ordered Hf0.5Zr0.5O2 (No. 7), Al-F pair (Al_Zr–F_O), ordered arrangement of the alloy atoms by PBE0 → binding energy (positive means attraction) for (Al_Zr-F_O)^{•} formed from Al_Zr^{×} + F_O^{•} 0.19 eV, binding energy (positive means attraction) for (Al_Zr-F_O)^{×} formed from Al_Zr′ + F_O^{•} 0.56 eV, binding energy (positive means attraction) for (Al_Zr-F_O)′ formed from Al_Zr′ + F_O^{×} 0.42 eV
orthorhombic Hf5Mo4Re2Ta (No. 38) by r2SCAN meta-GGA → net spin moment 0.00 μB/atom
tetragonal CuGe3Sr2Zn4 (No. 115) by r2SCAN meta-GGA → bulk elastic modulus 67 GPa
orthorhombic Br8Li5Mn (No. 65) by r2SCAN+U → mean atomic volume 23.4 Å3/atom
monoclinic BrISc (No. 11), isolated sheet, layer count 1 by mBEEF (remark: doubtful: the cells may differ in a second way, such as a distortion that only some of them made, so their differences needn't come from the stated change) → density of states within about 0.2 eV of the Fermi energy 0.785 states/eV per atom
VNiRuRh (Pmmm) by r2SCAN meta-GGA → computed band gap Eg 0.00 eV
orthorhombic AlPt2Y (No. 62) by r2SCAN meta-GGA → Bader partial charge averaged over Y sites 1.81 e, Bader partial charge averaged over Pt sites -1.88 e, Bader partial charge averaged over Al sites 1.94 e
hexagonal PtSb2Zr6 (No. 189) by HSE06 hybrid DFT → lowest optical phonon frequency at Γ (imaginary shown as negative) 100.0 cm^-1